First-principles data

Ti<sub>3</sub>NbIr<sub>2</sub> [Cmmm, No. 65] was studied in r²SCAN, where its mean atoms-in-molecules (AIM) basin volume for Ti equals 9.7 Å3, its mean atoms-in-molecules (AIM) basin volume for Nb equals 18.1 Å3 and its mean atoms-in-molecules (AIM) basin volume for Ir equals 22.5 Å3.
Within r²SCAN, Ti5MoPt2 [I4/mmm] is found to have a mean atoms-in-molecules (AIM) basin volume for Ti of 11.2 Å3, a mean atoms-in-molecules (AIM) basin volume for Mo of 24.6 Å3 and a mean atoms-in-molecules (AIM) basin volume for Pt of 23.4 Å3.
Within r²SCAN, Ca<sub>3</sub>AgZn<sub>8</sub> [R3m, No. 160] is found to have a mean atoms-in-molecules (AIM) basin volume for Ca of 13.9 Å3, a mean atoms-in-molecules (AIM) basin volume for Ag of 23.2 Å3 and a mean atoms-in-molecules (AIM) basin volume for Zn of 19.4 Å3.
Cs2(O2)(OH) [Fmmm] was studied in r²SCAN, where its mean atoms-in-molecules (AIM) basin volume for Cs equals 33.8 Å3, its mean atoms-in-molecules (AIM) basin volume for O equals 17.1 Å3 and its mean atoms-in-molecules (AIM) basin volume for H equals 4.3 Å3.
Within r2SCAN+rVV10, C10H10CdCl4N2 [C2/c] is found to have a mean atoms-in-molecules (AIM) basin volume for N of 12.4 Å3, a mean atoms-in-molecules (AIM) basin volume for H of 4.6 Å3, a mean atoms-in-molecules (AIM) basin volume for Cd of 15.9 Å3, a mean atoms-in-molecules (AIM) basin volume for C of 9.9 Å3 and a mean atoms-in-molecules (AIM) basin volume for Cl of 30.9 Å3.
Rh<sub>2</sub>ZnSi [Fm-3m, No. 225] was studied in r²SCAN, where its mean atoms-in-molecules (AIM) basin volume for Rh equals 15.5 Å3, its mean atoms-in-molecules (AIM) basin volume for Zn equals 9.5 Å3 and its mean atoms-in-molecules (AIM) basin volume for Si equals 10.7 Å3.
Pd<sub>12</sub>Ag<sub>3</sub>Au [P4/mmm, No. 123] was studied in r²SCAN, where its mean atoms-in-molecules (AIM) basin volume for Pd equals 15.5 Å3, its mean atoms-in-molecules (AIM) basin volume for Ag equals 14.8 Å3 and its mean atoms-in-molecules (AIM) basin volume for Au equals 17.1 Å3.
NbCd<sub>3</sub> [Pm-3m, No. 221] was studied in r²SCAN, where its mean atoms-in-molecules (AIM) basin volume for Nb equals 18.1 Å3 and its mean atoms-in-molecules (AIM) basin volume for Cd equals 19.9 Å3.